orthorhombic La4SbSe2S (space group Imma), neutral La vacancy (V_{La}) (next to 2 S, 1 Sb and 3 Se), 32-atom cell / DFT-HSE06 / mean density of states in a window of roughly ±0.4 eV centred on E_F 0.366 states/eV per atom
trigonal ZrTiMoN3 (space group P312) / DFT-r2SCAN / mean density of states in a window of roughly ±0.4 eV centred on E_F 0.418 states/eV per atom
tetragonal Lu2NiGa (space group P4/mmm) / DFT-PBEsol / mean density of states in a window of roughly ±0.4 eV centred on E_F 0.542 states/eV per atom
rhombohedral ScHf2Rh4Zn (space group R-3m), Zn-site Cd (Cd_{Zn}), 1 in 4 / DFT-HSE06 / mean density of states in a window of roughly ±0.4 eV centred on E_F 0.422 states/eV per atom
orthorhombic Nb2CN (space group Cmc21), N-site S (S_{N}), 1 in 8 / DFT-PBEsol / mean density of states in a window of roughly ±0.4 eV centred on E_F 0.489 states/eV per atom
orthorhombic La2Pt3InGa4 (space group C222), Ga-site Cd (Cd_{Ga}) (site 1 of 3), 1 in 12 / rev-vdW-DF2 / mean density of states in a window of roughly ±0.4 eV centred on E_F 0.572 states/eV per atom
Ru3Rh (space group Pm-3m) / DFT-HSE06 / mean density of states in a window of roughly ±0.4 eV centred on E_F 0.725 states/eV per atom
orthorhombic ZnGaPO (space group Pmc21) / BEEF-vdW / mean density of states in a window of roughly ±0.4 eV centred on E_F 0.118 states/eV per atom
rhombohedral In5Bi (space group R32), neutral In vacancy (V_{In}) (next to 3 Bi and 9 In), 24-atom cell / DFT-r2SCAN / mean density of states in a window of roughly ±0.4 eV centred on E_F 0.473 states/eV per atom
rhombohedral Y3Pd2 (space group R-3), Y-site Zr (Zr_{Y}) (10-fold site), 1 in 18 / DFT-HSE06 / mean density of states in a window of roughly ±0.4 eV centred on E_F 0.808 states/eV per atom
NiAs-type aluminum monophosphide (space group P63/mmc), Al-site Se (Se_{Al}), 1 in 18 / DFT-HSE06 / mean density of states in a window of roughly ±0.4 eV centred on E_F 0.068 states/eV per atom
orthorhombic Pt5Cu6Zn (space group Immm), neutral Cu-on-Pt antisite defect (Cu_{Pt}) (site 2 of 3), 36-atom cell / vdW-DF-C09 (remark: doubtful: the average over energy may be far from the value at the Fermi level itself, and can even change the other way) / mean density of states in a window of roughly ±0.4 eV centred on E_F 0.563 states/eV per atom
orthorhombic Fe3Ir2PdNi6 (space group Pmm2) / HSE12s (remark: doubtful: the cell isn't fully relaxed) / mean density of states in a window of roughly ±0.4 eV centred on E_F 0.338 states/eV per atom / spin polarisation near the Fermi level -31.76 % / largest single-site spin moment (m_max) 3.808 μB
cubic TaNi4Cu (space group F-43m), Ni-site Pd (Pd_{Ni}), 1 in 16 / MS-PBEl / mean density of states in a window of roughly ±0.4 eV centred on E_F 0.696 states/eV per atom
orthorhombic Ti2SSe3 (space group Pmm2) / SOGGA (remark: doubtful: the average over energy may be far from the value at the Fermi level itself, and can even change the other way) / mean density of states in a window of roughly ±0.4 eV centred on E_F 0.550 states/eV per atom
orthorhombic AgMnSnSe4 (space group Imma), Ag-site Cu (Cu_{Ag}), 1 in 4 / DFT-r2SCAN / mean density of states in a window of roughly ±0.4 eV centred on E_F 0.302 states/eV per atom / spin polarisation near the Fermi level 69.75 % / total spin moment m_s of the cell 15.85 μB / largest single-site spin moment (m_max) 4.116 μB